Computed values

Task: estimate the PBEsol+D3(BJ) result for Mg2Al2S2Se3 [P-3m1].
Answer: lowest Γ-point phonon frequency excluding acoustic modes (imaginary reported as negative) 41.52 1/cm

Task: estimate the GGA-PBEsol result for CuGaSTe [I212121].
Answer: lowest Γ-point phonon frequency excluding acoustic modes (imaginary reported as negative) 56.45 1/cm

Q: What does HSE give for NbNi4 [I4/m]?
A: The lowest Γ-point phonon frequency excluding acoustic modes (imaginary reported as negative) is 175.9 1/cm.

Q: What does r²SCAN give for BaScSe2 [R-3m]?
A: The lowest Γ-point phonon frequency excluding acoustic modes (imaginary reported as negative) is 103.2 1/cm, the phonon-limited in-plane resistivity ρab at 300 K is 26.26 μΩ-cm, the c-axis resistivity due to electron-phonon scattering at 300 K is 28.82 μΩ-cm, the total EPC strength λ is 0.287 and the average distance an electron travels between collisions at 300 K is 7.235 nm.

Q: What does GFN1-xTB (tight binding) give for Ag8Al [I4/mmm]?
A: The lowest Γ-point phonon frequency excluding acoustic modes (imaginary reported as negative) is 77.12 1/cm.

Task: estimate the r²SCAN result for TiAgB [Cmcm] ((100) biaxial strain, ε∥ = +2.4%, ε⊥ = 0).
Answer: lowest Γ-point phonon frequency excluding acoustic modes (imaginary reported as negative) 128.3 1/cm

Task: estimate the GGA-PBEsol result for Mg2Zr2Ag [I4/mmm].
Answer: lowest Γ-point phonon frequency excluding acoustic modes (imaginary reported as negative) 75.93 1/cm

Q: What does PET-OMat-S (machine-learned potential) give for MgV2S4 [Pnnm]?
A: The lowest Γ-point phonon frequency excluding acoustic modes (imaginary reported as negative) is 66.40 1/cm.

Task: estimate the HSE12s+SOC result for Cs2Ag2TiS4 [C222].
Answer: lowest Γ-point phonon frequency excluding acoustic modes (imaginary reported as negative) 14.63 1/cm

Q: What does MACE-MPA-0+D3(BJ) (machine-learned potential) give for yttrium sesquiselenide [R-3c]?
A: The lowest Γ-point phonon frequency excluding acoustic modes (imaginary reported as negative) is 54.01 1/cm.

Task: estimate the HSE06+D3 result for BS [Fmm2] (on the lattice of BSe).
Answer: lowest Γ-point phonon frequency excluding acoustic modes (imaginary reported as negative) 193.1 1/cm

Q: What does GGA-PBEsol give for LaTi2PdRh [I4mm]?
A: The lowest Γ-point phonon frequency excluding acoustic modes (imaginary reported as negative) is 103.0 1/cm.